DFT results

Formula  Space group  Case  Theory  Remark  Result
cubic InN  -  In self-interstitial, atomic chemical potentials pinned by the products of host decomposition  r2SCAN with HSE06 band edges  further charges may be stable  E$_f$(q = +2, E$_F$ = E$_{VBM}$) 1.66 eV; E$_f$(q = +1, E$_F$ = E$_{VBM}$) 2.10 eV; E$_f$(q = 0, E$_F$ = E$_{VBM}$) 2.57 eV
orthorhombic SiS$_2$  -  substitutional Cr on the Si site, at the chemical potential limit most favorable to the defect  r2SCAN+rVV10 with HSE06 band edges  -  E$_f$(q = +2, E$_F$ = E$_{VBM}$) 2.18 eV; E$_f$(q = +1, E$_F$ = E$_{VBM}$) 1.20 eV; E$_f$(q = 0, E$_F$ = E$_{VBM}$) 1.61 eV; E$_f$(q = -1, E$_F$ = E$_{VBM}$) 3.47 eV; E$_f$(q = -2, E$_F$ = E$_{VBM}$) 7.55 eV
Cu$_2$CdSnSe$_3$S  Cm  substitutional Ni on the Sn site, at the chemical potential limit most favorable to the defect  r2SCAN with HSE06 band edges  -  E$_f$(q = +1, E$_F$ = E$_{VBM}$) 1.58 eV; E$_f$(q = 0, E$_F$ = E$_{VBM}$) 1.11 eV; E$_f$(q = -1, E$_F$ = E$_{VBM}$) 1.47 eV; E$_f$(q = -2, E$_F$ = E$_{VBM}$) 2.54 eV
wurtzite InP  P6$_3$mc  substitutional Sn on the In site, at the chemical potential limit most favorable to the defect  r2SCAN+rVV10 with HSE06 band edges  -  E$_f$(q = +1, E$_F$ = E$_{VBM}$) -0.70 eV; E$_f$(q = 0, E$_F$ = E$_{VBM}$) 0.77 eV; E$_f$(q = -1, E$_F$ = E$_{VBM}$) 2.86 eV
Be$_2$GeSiP$_4$  I$\bar{4}$  substitutional As on the Si site, at the chemical potential limit most favorable to the defect  r2SCAN with HSE06 band edges  -  E$_f$(q = +1, E$_F$ = E$_{VBM}$) 0.09 eV; E$_f$(q = 0, E$_F$ = E$_{VBM}$) 1.49 eV; E$_f$(q = -1, E$_F$ = E$_{VBM}$) 3.34 eV
double perovskite Ca$_3$TeO$_6$  -  O self-interstitial, at the chemical potential limit most favorable to the defect  r2SCAN with HSE06 band edges  -  E$_f$(q = +1, E$_F$ = E$_{VBM}$) 1.40 eV; E$_f$(q = 0, E$_F$ = E$_{VBM}$) 2.42 eV; E$_f$(q = -2, E$_F$ = E$_{VBM}$) 9.45 eV
stannite Cu$_2$CdSnSe$_4$  -  Cu on the Cd site, at the chemical potential limit most favorable to the defect  r2SCAN with HSE06 band edges  -  E$_f$(q = 0, E$_F$ = E$_{VBM}$) 0.62 eV; E$_f$(q = -1, E$_F$ = E$_{VBM}$) 0.66 eV
molybdenum sulfide (MoS$_2$)  P6$_3$/mmc  substitutional O on the S site, at the chemical potential limit most favorable to the defect  r2SCAN+rVV10 with HSE06 band edges  The perfect crystal gains by a distortion that a defect or a carrier set off in another calculation, so it is probably unstable at 0 K, and these numbers are for the undistorted form  E$_f$(q = 0, E$_F$ = E$_{VBM}$) 0.45 eV; E$_f$(q = -1, E$_F$ = E$_{VBM}$) 2.37 eV; E$_f$(q = -2, E$_F$ = E$_{VBM}$) 4.18 eV
Sr4Hf3SnO12  P-1  Sb on Sn's site, in the growth that favours it most  r2SCAN with HSE06 band edges  -  E$_f$(q = +1, E$_F$ = E$_{VBM}$) -3.28 eV; E$_f$(q = -1, E$_F$ = E$_{VBM}$) 5.36 eV
CuAlTeS  Cc  substitutional Ho on the Cu site, at the chemical potential limit most favorable to the defect  r2SCAN with HSE06 band edges  -  E$_f$(q = +2, E$_F$ = E$_{VBM}$) 0.70 eV; E$_f$(q = +1, E$_F$ = E$_{VBM}$) 1.85 eV; E$_f$(q = 0, E$_F$ = E$_{VBM}$) 3.29 eV; E$_f$(q = -1, E$_F$ = E$_{VBM}$) 5.71 eV; E$_f$(q = -2, E$_F$ = E$_{VBM}$) 7.88 eV; E$_f$(q = -3, E$_F$ = E$_{VBM}$) 10.66 eV
tin oxide (SnO)  Pmn2$_1$  substitutional C on the O site, at the chemical potential limit most favorable to the defect  r2SCAN+rVV10 with HSE06 band edges  -  E$_f$(q = -2, E$_F$ = E$_{VBM}$) 6.21 eV
ZnAlSbTe  R3m  missing Te atom, at the chemical potential limit most favorable to the defect  r2SCAN+rVV10 with HSE06 band edges  further charges may be stable  E$_f$(q = +2, E$_F$ = E$_{VBM}$) 1.51 eV; E$_f$(q = +1, E$_F$ = E$_{VBM}$) 2.15 eV; E$_f$(q = 0, E$_F$ = E$_{VBM}$) 2.42 eV; E$_f$(q = -1, E$_F$ = E$_{VBM}$) 3.84 eV; E$_f$(q = -2, E$_F$ = E$_{VBM}$) 4.88 eV
CdSnF6  R-3  O on F's site, in the growth that favours it most  r2SCAN with HSE06 band edges  -  E$_f$(q = +1, E$_F$ = E$_{VBM}$) 0.45 eV; E$_f$(q = 0, E$_F$ = E$_{VBM}$) 2.19 eV; E$_f$(q = -1, E$_F$ = E$_{VBM}$) 6.22 eV
Ag2HgSnS4  I-42m  S vacancy, in the growth that favours it most  r2SCAN+rVV10 with HSE06 band edges  further charges may be stable  E$_f$(q = +2, E$_F$ = E$_{VBM}$) 0.70 eV; E$_f$(q = +1, E$_F$ = E$_{VBM}$) 1.49 eV; E$_f$(q = 0, E$_F$ = E$_{VBM}$) 1.27 eV
SrC$_2$O$_2$N$_2$  R3c  N on the O site, 18b position, fractional coordinates 0.14, 0.43, 0.81, equilibrated with the material's decomposition products  r2SCAN with HSE06 band edges  -  E$_f$(q = -1, E$_F$ = E$_{VBM}$) 3.98 eV
MgHgSi$_2$P$_4$  I$\bar{4}$  substitutional Tb on the Hg site, at the chemical potential limit most favorable to the defect  r2SCAN with HSE06 band edges  -  E$_f$(q = +1, E$_F$ = E$_{VBM}$) 0.45 eV; E$_f$(q = 0, E$_F$ = E$_{VBM}$) 2.40 eV; E$_f$(q = -1, E$_F$ = E$_{VBM}$) 4.83 eV; E$_f$(q = -2, E$_F$ = E$_{VBM}$) 7.33 eV
Zn$_5$SeS$_4$  I$\bar{4}$m2  missing Se atom, at the chemical potential limit most favorable to the defect  r2SCAN with HSE06 band edges  -  E$_f$(q = +2, E$_F$ = E$_{VBM}$) -0.91 eV; E$_f$(q = +1, E$_F$ = E$_{VBM}$) 0.91 eV; E$_f$(q = 0, E$_F$ = E$_{VBM}$) 2.00 eV; E$_f$(q = -1, E$_F$ = E$_{VBM}$) 4.44 eV; E$_f$(q = -2, E$_F$ = E$_{VBM}$) 6.99 eV
GaAlO3  R32  Ga vacancy, in the growth that favours it most  r2SCAN with HSE06 band edges  -  E$_f$(q = +2, E$_F$ = E$_{VBM}$) 3.46 eV; E$_f$(q = +1, E$_F$ = E$_{VBM}$) 4.55 eV; E$_f$(q = -2, E$_F$ = E$_{VBM}$) 9.06 eV; E$_f$(q = -3, E$_F$ = E$_{VBM}$) 11.87 eV
Cd$_2$SnGeP$_4$  I$\bar{4}$  missing Sn atom, at the chemical potential limit most favorable to the defect  r2SCAN with HSE06 band edges  further charges may be stable  E$_f$(q = -4, E$_F$ = E$_{VBM}$) 8.22 eV
AgAlGe2O6  C2/c  Ga on Ge's site, in equilibrium with the phases into which the crystal would decompose  r2SCAN with HSE06 band edges  further charges may be stable  E$_f$(q = -1, E$_F$ = E$_{VBM}$) 2.06 eV
indium aluminum nitride (In$_2$AlN$_3$)  Cmc2$_1$  H interstitial, at the chemical potential limit most favorable to the defect  r2SCAN with HSE06 band edges  -  E$_f$(q = +1, E$_F$ = E$_{VBM}$) -0.37 eV; E$_f$(q = 0, E$_F$ = E$_{VBM}$) 1.68 eV
barium gallium fluoride (BaGaF$_5$)  P2$_1$2$_1$2$_1$  substitutional O on the F site, Wyckoff 4a (0.02, 0.86, 0.0), at the chemical potential limit that most favors the defect  r2SCAN with HSE06 band edges  -  E$_f$(q = 0, E$_F$ = E$_{VBM}$) 1.79 eV; E$_f$(q = -1, E$_F$ = E$_{VBM}$) 5.38 eV
4H-SiC  P6$_3$mc  substitutional Cd on the C site, growth environment in which the defect forms most readily, lattice site 2b (1/3, 2/3, 0.44)  r2SCAN with HSE06 band edges  further charges may be stable  E$_f$(q = -2, E$_F$ = E$_{VBM}$) 15.45 eV
Ag$_2$CdSnSe$_2$S$_2$  Fmm2  substitutional Li on the Cd site, at the chemical potential limit most favorable to the defect  r2SCAN+rVV10 with HSE06 band edges  -  E$_f$(q = 0, E$_F$ = E$_{VBM}$) 0.81 eV; E$_f$(q = -1, E$_F$ = E$_{VBM}$) 0.85 eV